beta-TiBa₂O₄ / DFT (r2SCAN) / unit-cell volume (Z = 4): 497.6 Å³ / volume per atom: 17.77 Å³
RaMn2Bi2 in P-3m1 / DFT (r2SCAN) / unit-cell volume (5 atoms): 168.0 Å³
Sn₂SiGeO₈ in Immm / DFT (r2SCAN) / volume of the conventional unit cell (24 atoms): 246.1 Å³
BiCa₃BaTe₂Br in Immm / PET-OMat-S (machine-learned potential) / conventional cell volume: 577.9 Å³ / number of atoms in the cell: 16
NiWTa₂ in P4/mmm / DFT (PBEsol) / unit cell volume (Z = 1): 61.49 Å³ / volume per atom: 15.37 Å³
CoFe₃ in Cmmm / EAM (force field) / unit cell volume (Z = 2): 92.37 Å³ / volume per atom: 11.55 Å³
Lu₂Ba₃O₆ in I4/mmm / DFT (r2SCAN) / unit cell volume (Z = 2): 397.7 Å³ / volume per atom: 18.08 Å³
Al₃NP₂ in P3m1 / DFT (PBEsol) / conventional cell volume (6 atoms): 101.0 Å³
Ga₂BAl₃N₆ in P31m / DFT (PBEsol) / unit cell volume (12 atoms): 118.2 Å³
CuZr in P6̄m2 / DFT (PBE) / unit cell volume: 36.30 Å³ / number of atoms in the cell: 2
Ag₂LuO₄ in I4₁/a / SevenNet-0 (machine-learned potential) / unit cell volume: 344.4 Å³ / number of formula units Z: 4 / volume per atom: 12.30 Å³
ZnLa₂Sb₄ in P4̄m2 / r²SCAN+rVV10 / conventional cell volume: 199.0 Å³ / number of atoms in the cell: 7 / volume per atom: 28.43 Å³
MnZnF₄ in P4̄m2 / r²SCAN+U / unit cell volume (Z = 1): 68.82 Å³
Al₅Rh₆Hf in Cmmm / DFT (r2SCAN) / conventional cell volume (24 atoms): 334.8 Å³
Nb₅P₆ in P6₃/mcm / PET-OMat-S (machine-learned potential) / unit cell volume (22 atoms): 378.7 Å³
ScNaCs₂H₆ in Fm3̄m / DFT (r2SCAN) / unit-cell volume (40 atoms): 729.4 Å³ / volume per atom: 18.24 Å³
InMo₂C in P6̄m2 / PET-OMAD-S (machine-learned potential) / volume of the unit cell (4 atoms): 56.27 Å³ / volume per atom: 14.07 Å³
Sc2As in P-62m / DFT (r2SCAN) / conventional cell volume: 179.9 Å³ / number of atoms in the cell: 9 / volume per atom: 19.99 Å³
Zn₃MgSr₄Ge₄ in Imm2 / SevenNet-0 (machine-learned potential) / cell volume V: 623.3 Å³ / number of atoms in the cell: 24 / volume per atom: 25.97 Å³
NbAs₂ in I4/mmm / rev-vdW-DF2 / cell volume V: 103.1 Å³ / number of atoms in the cell: 6
TiNb3Re2B4 in Amm2 / DFT (r2SCAN) / unit-cell volume (Z = 2): 235.6 Å³
MnNi₂S₃ in P3̄m1 / r²SCAN+rVV10 / cell volume (Z = 1): 93.24 Å³
AlNi₂BiO₆ in Pca2₁ / r²SCAN+U+rVV10 / cell volume (Z = 4): 407.2 Å³
InGaCu₂Pd₂Zr₂ in P4̄m2 / DFT (PBEsol) / cell volume V: 128.8 Å³ / number of formula units Z: 1
GeSi₃C₄ in R3m / PET-OMAD-S (machine-learned potential) / unit cell volume (hexagonal axes, 24 atoms): 271.2 Å³
Hf₃CO₂ in I4/mmm / DFT (r2SCAN) / unit-cell volume: 144.8 Å³ / number of formula units Z: 2
ScTi2V in P4/mmm / DFT (r2SCAN) / unit cell volume: 74.56 Å³ / number of formula units Z: 1 / volume per atom: 18.64 Å³
CSi₃ in R3̄ / GFN1-xTB (tight binding) (remark: doubtful: the cells may differ in a second way, such as a distortion that only some of them made, so their differences needn't come from the stated change) / cell volume (hexagonal axes): 350.7 Å³ / number of atoms in the cell: 24 / volume per atom: 14.61 Å³
Al₂BaSb₂O₇ in R32 / DFT (r2SCAN) / volume of the conventional unit cell (hexagonal axes): 620.3 Å³ / number of atoms in the cell: 36
Ga₂InBN₄ in P3m1 / DFT (PBE) / volume of the unit cell (8 atoms): 90.65 Å³
ScCaSrGeO₆ in F4̄3m / MACE-MPA-0 (machine-learned potential) / unit cell volume: 502.8 Å³ / number of atoms in the cell: 40
InB2N2P in P3m1 / r²SCAN+D3(BJ)-ATM / volume of the conventional unit cell (Z = 2): 148.8 Å³